First-principles data

monoclinic C$_{4}$H$_{4}$BrN$_{2}$NaO$_{3}$ (C2/c), Va$_\text{O}$ defect, 8f site at (0.15, 0.12, 0.37), in equilibrium with the host's decomposition products
functional: r2SCAN+rVV10 with HSE06 band edges
remark: further charges may be stable
formation energy for E$_{F}$ in the middle of the band gap: 2.23 eV